DFT results

Gd₂Cu₂Cd (space group P4/mbm); r2SCAN; volume magnetization μ0M: 1.68 T; spin polarization P at the Fermi energy: 16 %
Sc5GaN6 (space group P2/m); PBEsol; min. optical phonon freq. at Γ (imag. as negative): 98.92 1/cm
Na3Pt10Si5 (space group R32), Au substituting for Pt (site 1 of 3), 1 in 20; MN15-L; DOS within ~0.4 eV of EF: 0.286 states/eV per atom
NiPd₂Pt (space group P4mm); r2SCAN; formation energy per atom: -0.07 eV/atom
Pb₃ZrTi₂O₉ (space group Cm); r2SCAN; bulk modulus: 87 GPa
ErKO₂ (space group #166), cobalt at the erbium position, at the defect's most favorable μ limit; r2SCAN with HSE06 band edges (remark: further charges may be stable); defect formation energy ΔHD,q (q = +3, EF = EV): -0.62 eV; defect formation energy ΔHD,q (q = +2, EF = EV): -0.54 eV; defect formation energy ΔHD,q (q = +1, EF = EV): 0.26 eV; defect formation energy ΔHD,q (q = 0, EF = EV): 1.59 eV; defect formation energy ΔHD,q (q = -1, EF = EV): 3.88 eV; defect formation energy ΔHD,q (q = -2, EF = EV): 8.42 eV
Heusler AgAuZn₂; r2SCAN; average Bader volume of Ag: 16.9 Å^3; average Bader volume of Au: 21.0 Å^3; average Bader volume of Zn: 12.1 Å^3
beta-tellurium monoiodide(201̄) surface (space group C2/m); r2SCAN+rVV10; valence band maximum below the vacuum level: 6.03 eV
Er3Rh7P4 (space group C2/m); r2SCAN (remark: 4f moments left out); total magnetic moment per atom: 0.00 Bohr magnetons per atom
Mg₁₁CdO₁₂ (space group P3̄m1), temperature: 300; Boltzmann equation in r2SCAN; r2SCAN BTE lattice thermal conductivity at room temperature, averaged over x, y and z: 18.39 W m-1 K-1; lattice thermal conductivity along the least conductive direction at room temperature (r2SCAN): 10.23 W m-1 K-1; κL,max/κL,min (r2SCAN, 300 K): 2.2; mean relative phonon linewidth at room temperature (r2SCAN): 1.0 %; proportion of κL due to wave-like phonon tunnelling at room temperature (Boltzmann equation, r2SCAN): 7.31 %
TiVFe₄ (space group F4̄3m); r2SCAN + spin-orbit coupling; orbital moment μL of Ti for spins parallel to the a axis: -0.031 μ_B; orbital moment μL of V for spins parallel to the a axis: -0.056 μ_B; orbital moment μL of Fe for spins parallel to the a axis: 0.046 μ_B
SrSbAsO₆ (space group P312); r2SCAN; Fröhlich α (electrons): 2.06; electron polaron binding energy Ep: 128 meV; effective mass of the electron polaron: 0.65 mₑ; averaged LO-phonon energy ELO: 61 meV